Computed values

[DFT-r2SCAN] Zn4MnS5 [P3m1] (remark: without LO-TO splitting): highest zone-center phonon frequency = 345 cm⁻¹
[DFT-r2SCAN] CuGeF6 [P-1]: energy above hull = 0.0 meV/atom, cohesive energy = 3.97 eV/atom, density = 4.44 g/cm³